NiRhF6 (R-3) by PBEsol+SOC → electronic DOS in a window of about ±0.2 eV centered on the Fermi energy 0.757 states/eV per atom, maximum local spin moment 1.688 Bohr magnetons, maximum absolute local orbital moment 0.140 Bohr magnetons
Ag5Al7 (Pmm2) by r2SCAN → 11 component of the elastic stiffness tensor in Voigt notation 150 GPa, 12 component of the elastic stiffness tensor in Voigt notation 84.1 GPa, 13 component of the elastic stiffness tensor in Voigt notation 71.1 GPa, 22 component of the elastic stiffness tensor in Voigt notation 151 GPa, 23 component of the elastic stiffness tensor in Voigt notation 71.7 GPa, 33 component of the elastic stiffness tensor in Voigt notation 150 GPa
K2TbTmO4 (P2/m) by r2SCAN → distance between the nearest thulium and oxygen atoms 2.26 angstrom, distance between the nearest terbium and oxygen atoms 2.31 angstrom, distance between the nearest potassium and oxygen atoms 2.76 angstrom
TaRhGe (Pnma) by r²SCAN+DMFT at 600 K with a fixed double counting, paramagnetic → paramagnetic DMFT band gap 0.0 eV, m*/m_band (DMFT) 1.05, linear specific-heat coefficient γ (DMFT, per f.u.) 1.0 mJ/(mol K²), DMFT instantaneous local magnetic moment 1.191 Bohr magnetons, long-lived local magnetic moment (DMFT) 0.01 Bohr magnetons
Sc2Sn3Bi (I4_1/amd) by r2SCAN → volume 24.7 A^3/atom
Sr3Al2P4 (C2/c) by r²SCAN+rVV10 → density 3.30 g/cm3, E_hull (compound itself excluded from the hull) -50 meV per atom, E_coh per atom 4.25 eV per atom
SrZrP2O8 (C2/m) by optB88-vdW (remark: doubtful: it includes the strain energy of another functional's geometry) → formation enthalpy -3.06 eV per atom
Ba2PuPoO6 (P-1) by r²SCAN+U → net spin moment 0.40 Bohr magnetons per atom